DFT results

| Compound | Symmetry | Case | Method | Result |
|---|---|---|---|---|
| orthorhombic Fe6Al3VSi2 (iron aluminum vanadium silicide) | Cmmm | uniaxial [001] strain of +1.6% | r2SCAN meta-GGA | longest distance from Al to its first shell of neighbours 2.865 Å; mean transverse strain -0.380 % |
| Ga7AlN8 | Cm | at 2 GPa | r2SCAN meta-GGA | longest distance from Al to its first shell of neighbours 1.901 Å; change in volume -0.983 % |